* ZrNbN2 (I41/amd): WC volume of the unit cell 179.0 Å³, number of atoms in the cell 16
* CdHg6SeTe4S2 (Cm): HSE06 volume of the unit cell (28 atoms) 882.9 Å³
* CaAcZn2 (Fm-3m): r2SCAN volume of the unit cell (16 atoms) 438.1 Å³
* Cu2AlBSe4 (I-4): r2SCAN volume of the unit cell 307.2 Å³, number of atoms in the cell 16
* CdZnO2 (P3m1): PBEsol+U volume of the unit cell 55.43 Å³, number of formula units Z 1
* GeSi2 (P3m1): CHGNet 0.3.0 (machine-learned potential) volume of the unit cell 128.7 Å³, number of atoms in the cell 6
* Ca2HfO4 (Pbam): r2SCAN+U volume of the unit cell 183.4 Å³, number of formula units Z 2
* Cu3In2Bi (Amm2): r2SCAN volume of the unit cell (12 atoms) 235.9 Å³
* YCu4Al2 (I4/mmm): r2SCAN volume of the unit cell (Z = 2) 206.1 Å³
* Cs2NaYBr6 (R-3m): r2SCAN volume of the unit cell (hexagonal axes) 2218 Å³, number of formula units Z 6
* PtIBrCl (C2): PET-OMat-S+D3(BJ) (machine-learned potential) volume of the unit cell 893.5 Å³, number of formula units Z 8
* Tl3AsSeS2 (Cm): r2SCAN+rVV10 volume of the unit cell (Z = 2) 383.5 Å³
* ZrNbO4 (R-3m): PET-MAD-S 1.6 (machine-learned potential) volume of the unit cell (hexagonal axes, Z = 3) 191.0 Å³
* potassium tetrafluoroferrate(III) (Cmcm): r2SCAN+U volume of the unit cell 366.5 Å³, number of atoms in the cell 24, volume per atom 15.27 Å³
* Cd3SSeTe (Cm): Stillinger-Weber (force field) volume of the unit cell (Z = 2) 343.3 Å³
* LiY3Br2 (P-3m1): r2SCAN volume of the unit cell 160.7 Å³, number of formula units Z 1, volume per atom 26.78 Å³